First-principles data

Within PBEsol+DMFT, TiZrSnC in P63mc (on the lattice of ScZrSnC) is found to have a γ_el of 5.332 mJ/(mol K²).

NbTaHf(112̄0) in P3m1 (4.7 Å film) was studied in PBEsol+DMFT, where its γ_el equals 11.193 mJ/(mol K²).

Within PBEsol+DMFT, Zr3Nb3Ir2 in Pmm2 is found to have a γ_el of 14.104 mJ/(mol K²).

Al₃NiCo₂ in Cmmm was studied in PBEsol+DMFT, where its γ_el equals 14.868 mJ/(mol K²).

AuRhSr₂N in P4/mmm was studied in PBEsol+DMFT, where its γ_el equals 4.390 mJ/(mol K²).

Within PBEsol+DMFT, NbZrC₂ in R3̄m is found to have a γ_el of 3.116 mJ/(mol K²).

Within PBEsol+DMFT, V4InC2As in P-6m2 is found to have a γ_el of 14.408 mJ/(mol K²).

AgCrZr₂ in P4/mmm (-2% biaxial strain in the (001) plane) was studied in PBEsol+DMFT, where its γ_el equals 12.488 mJ/(mol K²).

Within PBEsol+DMFT, NiRu in R3̄m is found to have a γ_el of 7.338 mJ/(mol K²).

Within PBEsol+DMFT, InPdCoHf in P4/nmm is found to have a γ_el of 14.348 mJ/(mol K²).

ZnCoIr₂(112̄0) in R3m (5.4 Å film) was studied in PBEsol+DMFT, where its γ_el equals 52.44 mJ/(mol K²).

NbZrC in P3m1 (1 + 1 superlattice) was studied in PBEsol+DMFT, where its γ_el equals 8.256 mJ/(mol K²).

Within PBEsol+DMFT, a sheet of SnMoSe4 in Cm (1 layer) is found to have a γ_el of 5.262 mJ/(mol K²).

Within PBEsol+DMFT, VTaNbC3 in C2 is found to have a γ_el of 7.104 mJ/(mol K²).

Cu₂Nb in P6/mmm was studied in PBEsol+DMFT, where its γ_el equals 2.169 mJ/(mol K²).

Within PBEsol+DMFT, Ga₅Ni₂RhRu₂ in R3̄m (+0.5% uniaxial strain along [0001]) is found to have a γ_el of 10.22 mJ/(mol K²).